Calculated properties

CsPuS4Si (P-1) by r2SCAN+rVV10 → field gradient Vzz (Cs) 6.45 ×10²¹ V/m², field gradient's asymmetry (Cs) 0.18, quadrupole coupling size (Cs) 0.535 MHz, highest NQR line (Cs) 0.114 MHz, field gradient Vzz (Si) -1.18 ×10²¹ V/m², field gradient's asymmetry (Si) 0.35
MgSeO3 (Pnma), N on O's site, site 4c at 0.07 0.25 0.82 by r2SCAN with HSE06 band edges → transition level above valence band (+1/0) 0.50 eV, transition level below conduction band (+1/0) 5.11 eV, transition level above valence band (0/-1) 2.21 eV, transition level below conduction band (0/-1) 3.40 eV
Al4CN2O (I-42m) by r²SCAN → energy above hull 72 meV/atom, cohesive energy 5.80 eV/atom, density 3.15 g/cm³
Ni3Pt4Cu (Pmma) by r²SCAN → sizes of spin moments (with spin-orbit coupling, Ni) 0.99 μB, sizes of spin moments (with spin-orbit coupling, Pt) 0.34 μB, net spin moment (with spin-orbit coupling) 4.16 μB per formula unit
layered perovskite potassium tetrafluorozincate, mobile electrons by r2SCAN + spin-orbit coupling → Seebeck coefficient at 600 K (doping 1e+18 per cm³) -501 μV/K, Seebeck coefficient at 600 K (doping 1e+19 per cm³) -305 μV/K, Seebeck coefficient at 600 K (doping 1e+20 per cm³) -129 μV/K
CoF5Zn (C2/c) by r2SCAN+U → Neel temperature 18 K, mean field temperature 65 K, Curie Weiss temperature -87 K, magnon bandwidth 9.8 meV, fastest magnon speed 5.1 km/s
aluminum arsenide, O incorporated on the As sublattice by HSE06 (remark: shallow levels aren't counted) → highest stable charge 1 e, lowest stable charge -1 e
SrCrO3 (P21/m) by r2SCAN+U → bulk over shear modulus 3.16, longitudinal sound speed 6.48 km/s, transverse sound speed 3.06 km/s, mean sound speed 3.44 km/s, Debye temperature 454 K, minimum lattice thermal conductivity 1.4 W/(m K)
La7Rh3 (P63mc) by r²SCAN → rms displacement at 298 K (La, c) 0.128 Å, rms displacement at 298 K (La, perpendicular to c) 0.129 Å, rms displacement at 298 K (Rh, c) 0.159 Å, rms displacement at 298 K (Rh, perpendicular to c) 0.144 Å
AgCl8Co2Cs (P1) by HSE06 → sizes of the largest moments within atomic spheres (Co) 2.91 μB, sizes of the largest moments within atomic spheres (Cl) 0.17 μB
Hf2NTaTi (P4/mmm) by r²SCAN → states at Fermi level with spin-orbit coupling 0.56 per eV per atom, cohesive energy with spin-orbit coupling 6.57 eV/atom
BaGa2MgPt (Imm2) by r²SCAN → states at Fermi level with spin-orbit coupling 0.42 per eV per atom